DFT results

- LaAgNi [P-6m2, No. 187]: PET-OMat-S (machine-learned potential) volume of the unit cell (3 atoms) 67.31 Å³
- PdNiIn2 [Fm-3m]: MACE-MPA-0 (machine-learned potential) conventional cell volume (16 atoms) 268.9 Å³
- TaZrSi2 [R-3m, No. 166]: MACE-MPA-0 (machine-learned potential) unit cell volume (hexagonal axes, Z = 3) 215.2 Å³
- wurtzite ZnSe [P63mc]: PW91 volume of the conventional unit cell 93.57 Å³, number of formula units Z 2
- WNi3In2 [P4/mmm, No. 123]: SCAN+rVV10 unit cell volume (6 atoms) 84.48 Å³, volume per atom 14.08 Å³
- Sr2AgIn3 [Cm, No. 8]: r²SCAN unit cell volume 344.2 Å³, number of atoms in the cell 12
- BaAu5 [P6/mmm, No. 191]: r²SCAN volume of the unit cell (6 atoms) 134.1 Å³
- Cd2Nb2O7 [Fd-3m]: r2SCAN+rVV10 unit cell volume 1111 Å³, number of atoms in the cell 88, volume per atom 12.63 Å³